First-principles data

compound & symmetry & system & functional & remark & result \\
\hline
Ca2GeSe4 & Pnma & - & r2SCAN+rVV10 & - & E_hull 20 meV/atom; cohesive energy Ec 4.20 eV atom⁻¹; ρ 3.89 g/cm³ \\
IrFe3 & Pmmn & - & r2SCAN & - & dNN(Fe–Fe) 2.46 Å; minimum iron–iridium bond distance d_min 2.54 Å \\
Ni4ScP3 & P4/mmm & - & r2SCAN & - & ρ 6.21 g/cm³; decomposition energy ΔEd (compound minus competing phases) 22 meV/atom; cohesive energy Ec 4.93 eV atom⁻¹; DOS(EF) 0.55 per eV per atom \\
AlSiS3 & P-31m & - & r2SCAN+rVV10 & - & E_hull 47 meV/atom; cohesive energy Ec 4.48 eV atom⁻¹; ρ 2.56 g/cm³ \\
ordered Cd0.5Zn0.5Se0.5S0.5 & P3m1 & - & r2SCAN shifted to the HSE06 gap & - & computed optical absorption onset relative to Eg 0.07 eV; threshold energy for direct absorption of 10 per micrometer 3.64 eV; absorption coefficient at 589 nm from direct transitions 2.2 per μm; ideal PCE at 0.5 μm absorber thickness (direct transitions only) 25.4 % \\
eulytine-type Bi4Ge3O12 & - & (110) slab, terminated by O over a half layer of Bi, O and Ge, from the bulk band edges & r2SCAN & - & surface EA 2.64 eV \\
PdV/a-ZrO2 & - & - & r2SCAN with HSE06 band edges & a learned potential made the glass; doubtful & Schottky barrier to the valence band 3.669 eV \\
IrFe2O6 & Pnnm & - & r2SCAN+U & - & volume per atom 11.2 A^3/atom \\
Y4Ge2N & I4/mmm & - & r2SCAN & - & volume per atom 22.8 A^3/atom \\
InV5 & Cmmm & - & r2SCAN & - & d ln M/d ln V 3.18; bulk modulus −V(∂P/∂V) 132 GPa \\
SnZnZrMg & Pmmm & - & r2SCAN & - & elastic tensor component C11 168 GPa; elastic tensor component C12 68.0 GPa; elastic tensor component C13 50.2 GPa; elastic tensor component C22 160 GPa; elastic tensor component C23 35.8 GPa; elastic tensor component C33 145 GPa \\
Co3CeNa2F12 & R-3m & - & r2SCAN+U & - & Ce 5d electron count per atom (filled states) 1.2; cerium 5d band centre (filled states only, valence band top at zero) -4.20 eV; Ce 4f electron count per atom (filled states) 0.8; cerium 4f band centre (filled states only, valence band top at zero) -3.10 eV; Co 3d electron count per atom (filled states) 7.1; cobalt 3d band centre (filled states only, valence band top at zero) -2.45 eV \\
Mn5FeCo6 & Cmmm & (001) surface & r2SCAN & - & surface energy 2.26 J m-2 \\
Ti3Te2Se2 & C2/m & - & r2SCAN & - & elastic tensor component C44 41.9 GPa; elastic tensor component C55 31.7 GPa; elastic tensor component C66 52.8 GPa; elastic tensor component C15 -13.9 GPa; elastic tensor component C25 -0.9 GPa; elastic tensor component C35 1.5 GPa \\
SnH5C2PO3 & Cc & - & r2SCAN+rVV10 & - & K0 17 GPa \\
C11H12ClN3O & P-1 & - & r2SCAN+rVV10 & - & E_hull 171 meV/atom; cohesive energy Ec 4.89 eV atom⁻¹; ρ 1.53 g/cm³ \\